[DFT (PBEsol)] V3SiB4 (space group #47): cell volume = 69.92 Å³, number of formula units Z = 1
[r2SCAN meta-GGA] ZnPd3 (space group #47): unit cell volume = 58.11 Å³, number of formula units Z = 1
[r2SCAN+D3(BJ)] SbScS2Te (space group #8): unit cell volume = 517.3 Å³, number of atoms in the cell = 20, volume per atom = 25.87 Å³
[DFT (PBEsol)] Pb4GeSi7 (space group #156): unit-cell volume = 304.8 Å³, number of atoms in the cell = 12
[MACE-MPA-0 (machine-learned potential)] orthorhombic perovskite bismuth indate (space group #33): unit-cell volume (Z = 4) = 291.7 Å³
[r2SCAN+U+rVV10] VMn2Br6 (space group #12): unit cell volume (18 atoms) = 477.0 Å³
[r2SCAN meta-GGA] W3VKO12 (space group #146): unit cell volume (hexagonal axes) = 799.7 Å³, number of atoms in the cell = 51
[rVV10] Al5NiCoTi4 (space group #6): unit-cell volume = 171.1 Å³, number of formula units Z = 1
[r2SCAN meta-GGA] GdPdSb (space group P63mc): unit-cell volume = 137.3 Å³, number of atoms in the cell = 6, volume per atom = 22.89 Å³
[r2SCAN meta-GGA] Ba2PBr (space group #166): volume of the unit cell (hexagonal axes) = 451.9 Å³, number of formula units Z = 3
[r2SCAN meta-GGA] In5Ir2 (space group #15): unit cell volume (28 atoms) = 578.4 Å³
[DFT (PBEsol)] YNaTe4O10 (space group #133): cell volume V = 1073 Å³, number of formula units Z = 4
[r2SCAN+D3(BJ)-ATM+SOC] ZnTe (space group F-43m): unit-cell volume = 225.5 Å³, number of atoms in the cell = 8, volume per atom = 28.19 Å³
[PBE+D3(BJ)] RbNaHI (space group P4mm): unit cell volume (Z = 1) = 131.2 Å³
[PET-OMat-S (machine-learned potential)] Sn6AgCu (space group #148): unit cell volume (hexagonal axes) = 611.9 Å³, number of atoms in the cell = 24, volume per atom = 25.50 Å³
[r2SCAN meta-GGA] TlBa2RbI6 (space group #146): unit cell volume (hexagonal axes, Z = 3) = 1620 Å³, volume per atom = 54.00 Å³